Computed values

SrAlSi (space group #187) | PBEsol, quasi-harmonic to first order, at constant pressure | heat capacity at constant pressure at 300 K by PBEsol 70.2 J/(mol K)
ThIr2Si2 (space group #139) | PBEsol, quasi-harmonic to first order, at constant pressure, with the electrons' part, if any | heat capacity at constant pressure at 300 K by PBEsol 115.0 J/(mol K)
Hf3Si2 (space group #127) | PBEsol, quasi-harmonic to first order, at constant pressure | heat capacity at constant pressure at 300 K by PBEsol 117.0 J/(mol K)
Li5Cu3S4 (space group #6) | PBEsol, quasi-harmonic to first order, at constant pressure, with the electrons' part, if any | heat capacity at constant pressure at 300 K by PBEsol 278 J/(mol K)
Y2PaNH4 (space group #160) | PBEsol, quasi-harmonic to first order, at constant pressure | heat capacity at constant pressure at 300 K by PBEsol 112.0 J/(mol K)
HoCu2In (space group Fm-3m) | PBEsol, quasi-harmonic to first order, at constant pressure, with the electrons' part, if any | heat capacity at constant pressure at 300 K by PBEsol 100.8 J/(mol K)
Th4Ge3 (space group #220) | PBEsol, quasi-harmonic to first order, at constant pressure, with the electrons' part, if any | heat capacity at constant pressure at 300 K by PBEsol 175.0 J/(mol K)
TaPdPt2 (space group Pmmn) | PBEsol, quasi-harmonic to first order, at constant pressure, with the electrons' part, if any | heat capacity at constant pressure at 300 K by PBEsol 98.8 J/(mol K)
Ho2InGe2 (space group P4/mbm) | PBEsol, quasi-harmonic to first order, at constant pressure, with the electrons' part, if any | heat capacity at constant pressure at 300 K by PBEsol 125.5 J/(mol K)
SrRu4As12 skutterudite | PBEsol, quasi-harmonic to first order, at constant pressure, with the electrons' part, if any | heat capacity at constant pressure at 300 K by PBEsol 406 J/(mol K)
GaSn8Ge (space group #1) | PBEsol, quasi-harmonic to first order, at constant pressure, with the electrons' part, if any | heat capacity at constant pressure at 300 K by PBEsol 243 J/(mol K)
Li2NiPb (space group #216) | PBEsol, quasi-harmonic to first order, at constant pressure, with the electrons' part, if any | heat capacity at constant pressure at 300 K by PBEsol 93.2 J/(mol K)